DFT results

Compound  Space group  Functional  Result
Cu2ZrTe2Se  C2/m  r2SCAN  unit-cell volume (24 atoms) 581.0 Å³
CoSc4P  P4/mcc, no. 124  PBE  unit-cell volume (Z = 2) 227.9 Å³
NpYLaO6  P-31c, no. 163  r2SCAN+U  volume of the conventional unit cell 285.1 Å³; number of atoms in the cell 18
SnGaMn6C2  P4/mmm, no. 123  PBEsol  unit cell volume 110.0 Å³; number of atoms in the cell 10